First-principles data

[r²SCAN] CaAuScS3 (space group Cmcm) (remark: elastically unstable): 44 component of the elastic stiffness tensor in Voigt notation = -12.1 GPa, 55 component of the elastic stiffness tensor in Voigt notation = 21.5 GPa, 66 component of the elastic stiffness tensor in Voigt notation = 25.7 GPa
[r²SCAN] hexagonal perovskite RbMgH3 (space group P63/mmc): 11 component of the elastic stiffness tensor in Voigt notation = 70.2 GPa, 12 component of the elastic stiffness tensor in Voigt notation = 16.1 GPa, 13 component of the elastic stiffness tensor in Voigt notation = 8.0 GPa, 33 component of the elastic stiffness tensor in Voigt notation = 83.4 GPa, 44 component of the elastic stiffness tensor in Voigt notation = 24.5 GPa
[r²SCAN] NaPr2(SO4)2F3 (space group C2/c): 44 component of the elastic stiffness tensor in Voigt notation = 48.6 GPa, 55 component of the elastic stiffness tensor in Voigt notation = 54.2 GPa, 66 component of the elastic stiffness tensor in Voigt notation = 36.2 GPa, 15 component of the elastic stiffness tensor in Voigt notation = -5.3 GPa, 25 component of the elastic stiffness tensor in Voigt notation = 0.9 GPa, 35 component of the elastic stiffness tensor in Voigt notation = 4.3 GPa
[r²SCAN+rVV10] C28H18N4O8Zn2 (space group P-1): 45 component of the elastic stiffness tensor in Voigt notation = 0.1 GPa, 46 component of the elastic stiffness tensor in Voigt notation = 3.9 GPa, 56 component of the elastic stiffness tensor in Voigt notation = 6.6 GPa
[r²SCAN] Zr2Ti2GeSi (space group P4mm): 11 component of the elastic stiffness tensor in Voigt notation = 187 GPa, 12 component of the elastic stiffness tensor in Voigt notation = 129 GPa, 13 component of the elastic stiffness tensor in Voigt notation = 68.8 GPa, 33 component of the elastic stiffness tensor in Voigt notation = 282 GPa, 44 component of the elastic stiffness tensor in Voigt notation = 86.0 GPa, 66 component of the elastic stiffness tensor in Voigt notation = 130 GPa
[r²SCAN] Y4ScAs5 (space group I4/m): 16 component of the elastic stiffness tensor in Voigt notation = 16.6 GPa
[r²SCAN+U] CaCr(PO4)2 (space group C2/m): 46 component of the elastic stiffness tensor in Voigt notation = -9.9 GPa
[r²SCAN] Mg3Al8 (space group C2/m): 46 component of the elastic stiffness tensor in Voigt notation = -2.2 GPa